Calculated properties

ordered Cd₀.₂₅Hg₀.₅Zn₀.₂₅Te in P3m1 by v2-sregTM (remark: doubtful: the gap is so narrow that the bands may be inverted) => hole mass (harmonic mean over directions) 0.066 m_e
LiGdCl₂ in P6₃/mmc by r2SCAN => largest atomic moment 7.27 μB, magnetisation 0.00 T, lead of parallel spins over the best other order -105 meV per magnetic atom
C₁₈H₁₆ClNO in P2₁ by r²SCAN+rVV10 => energy above hull 269 meV/atom, cohesive energy 5.02 eV/atom, density 1.39 g/cm³
Sc6Sb2PS3 in C2/m by LDA => energy of formation -1.7 eV per atom
Ni₁₂Cu₂Al₁₃Ge₂ in P4/m, (213)-oriented surface, spin-unpolarized by r2SCAN => work function 4.8 eV
Sc₂O₂S (scandium oxysulfide) in P6₃/mmc, p-type conduction by r²SCAN+SOC => highest power factor over relaxation time (300 K) 13 ×10¹⁰ W/(m K² s), highest power factor over relaxation time (600 K) 32 ×10¹⁰ W/(m K² s), highest power factor over relaxation time (900 K) 49 ×10¹⁰ W/(m K² s)
C₅H₄CuNS in C2/c by r²SCAN+rVV10 shifted to the HSE06 gap => refractive index at long wavelengths 2.06, electronic permittivity 4.24, refractive index at 589 nm 2.24, birefringence at long wavelengths 0.182, birefringence at 589 nm 0.309, Abbe number 5.1
K₂CdZrO₄ in I-4, with the lattice vectors of K₂CdTiO₄ by r²SCAN+D3(BJ)-ATM => lowest optical phonon at the zone centre (negative if imaginary) 104.5 cm⁻¹, mean electronic relative permittivity 3.195, long-wavelength refractive index (mean over directions) 1.787, birefringence (extraordinary less ordinary index) -0.056
V₃Cr₂ in R-3m, with the lattice vectors of V₃Mo₂ by r2SCAN => mean distance to the nearest neighbour 2.579 Å, mean distance from the Cr site to its 8 nearest neighbours 2.611 Å
ZnCoF₄ in P2₁/c by r²SCAN+U => elastic constant (C44) 53.8 GPa, elastic constant (C55) 37.1 GPa, elastic constant (C66) 72.1 GPa, elastic constant (C15) 18.3 GPa, elastic constant (C25) -5.5 GPa, elastic constant (C35) 17.0 GPa
Ti₄CrSb₂ in I4/mcm by r2SCAN => quadrupole coupling size (Cr) 6.84 MHz, highest NQR line (Cr) 3.42 MHz, field gradient Vzz (Sb) 11.1 ×10²¹ V/m², field gradient's asymmetry (Sb) 0.22, quadrupole coupling size (Sb) 146 MHz, highest NQR line (Sb) 43.5 MHz
Fe2Se3S in Pm by r2SCAN => mean on site force constant (Fe) 251 N/m, mean on site force constant (Se) 210 N/m, mean on site force constant (S) 180 N/m